DFT results

KNH$_2$ in P2$_1$/m / r²SCAN / density 1.75 g/cm³ / energy above competing phases -102 meV/atom / cohesive energy 3.00 eV/atom; vs experimental value: density 1.64 g/cm³ (298 K)
In$_5$GaSe$_6$ in Cm, 2D sheet, 2 layers / PET-OMAD-S+D3(BJ) (machine-learned potential) / cleavage energy 0.51 J/m²
InTe in C2/m / r²SCAN+rVV10 / density-of-states mass of the electrons 0.25 mₑ / electron mass in the lightest direction 0.18 mₑ / electron mass in the heaviest direction 0.53 mₑ / electrons' distance to the next band at their edge 1.31 eV / density-of-states mass of the holes 1.29 mₑ / hole mass in the lightest direction 0.12 mₑ; vs experimental value: InTe (tetragonal, I4/mcm): electron mass 0.09 m_e, hole mass 0.26 m_e
layered LiCoO2 / GGA-PBEsol / bulk modulus 160 GPa; vs experimental value: bulk modulus 149 GPa
defect chalcopyrite ZnAl$_2$Te$_4$ / GGA-PBEsol / volume 30.0 Å³ per atom
CaAlSi in I4$_1$md / r²SCAN / shear modulus 46 GPa / Young's modulus 112 GPa
MnPt$_3$Sb$_8$ in R$\bar{3}$ / r²SCAN / magnetic moment 0.00 μB per atom
wurtzite SnC / GGA-PBEsol / lattice constant a 3.553 Å / lattice constant c 5.818 Å / density 6.823 g/cm³ / mean distance to the nearest neighbour 2.176 Å / shortest distance between two atoms other than H 2.176 Å